At the r²SCAN+rVV10 level, Ba₂Zn₂I [No. 194] shows a crystallographic density Dx of 5.13 g/cm^3 and an atomization energy per atom of 2.68 eV atom⁻¹.
According to GGA-PBE, L12 LaPd3 [Pm-3m] has a crystallographic density Dx of 10.05 g/cm^3, an energy above the convex hull of competing phases of -64 meV per atom, an atomization energy per atom of 4.64 eV atom⁻¹ and an electronic density of states at the Fermi level N(EF) of 0.25 per eV per atom.
At the rev-vdW-DF2 level, BiTeI [No. 156] shows a volume per atom of 38.3 Å³/atom.
According to GGA-PBEsol, LiBePS₄ [No. 82] has an effective mass of electrons of 1.34 mₑ.